Computed values

## NiYSiN, thin (100)-oriented layer, about 7 Å thick (on the ordered crystal's own axes), with Fe for the outermost Ni
GGA-PBEsol results
net magnetic moment μ: 0.18 μ_B/atom